At the r²SCAN+rVV10 level, Br1 Cl1 Ge1 (space group No. 62) shows a cell volume V (12 atoms) of 352.8 Å³.